Simulation summary

According to r²SCAN+rVV10, KCuS (Pnma) has a unit cell volume (12 atoms) of 343.2 Å³.
At the SevenNet-0 (machine-learned potential) level, pyrite-type PbO2 (Pa-3) shows a unit cell volume (Z = 4) of 162.8 Å³.
At the DFT-r2SCAN level, PtInSi<sub>2</sub> (P4/nmm) shows a unit cell volume of 139.7 Å³ and a number of atoms in the cell of 8.
At the vdW-DF2 level, K<sub>2</sub>PbHgCl<sub>6</sub> (R3) shows a unit cell volume (hexagonal axes, 30 atoms) of 982.0 Å³ and a volume per atom of 32.73 Å³.
At the SevenNet-0 (machine-learned potential) level, GeZrO<sub>4</sub> (P4/nbm) shows a unit cell volume (Z = 2) of 128.8 Å³.
According to DFT-PBEsol, Ca3Au (Pnma) has a unit cell volume (16 atoms) of 504.4 Å³ and a volume per atom of 31.53 Å³.
According to DFT-PBEsol, W<sub>5</sub>Mo<sub>2</sub>N<sub>7</sub> (P-6m2) has a unit cell volume of 140.9 Å³, a number of atoms in the cell of 14 and a volume per atom of 10.07 Å³.
At the r²SCAN+U level, MnIn<sub>2</sub>F<sub>6</sub> (Imma) shows a unit cell volume (Z = 4) of 673.2 Å³ and a volume per atom of 18.70 Å³.
According to r²SCAN+D3(BJ), RbNa2TaSe4 (I-42m) has a unit cell volume (Z = 2) of 493.5 Å³ and a volume per atom of 30.85 Å³.
At the PET-OMAD-S+D3(BJ) (machine-learned potential) level, MoSSe (P3m1) shows a unit cell volume (Z = 4) of 209.3 Å³.
According to DFT-HSE06, MoAl5 (R32) has a unit cell volume (hexagonal axes, Z = 3) of 273.2 Å³.
At the MACE-MPA-0 (machine-learned potential) level, KAuSe (Cmcm) shows a unit cell volume of 389.0 Å³, a number of formula units Z of 4 and a volume per atom of 32.42 Å³.
At the DFT-HSE06 level, Al5B2P2Sb5 (R3m) shows a unit cell volume (hexagonal axes) of 993.4 Å³ and a number of formula units Z of 3.
At the optB86b-vdW level, AgGaP<sub>2</sub>S<sub>6</sub> (C2) shows a unit cell volume (20 atoms) of 412.0 Å³.
According to r²SCAN+rVV10, Na2RuBr6 (R-3) has a unit cell volume (hexagonal axes) of 734.1 Å³ and a number of formula units Z of 3.
At the DFT-PBEsol level, Os<sub>4</sub>FeGa<sub>5</sub> (P4/mmm) shows a unit cell volume of 133.3 Å³ and a number of formula units Z of 1.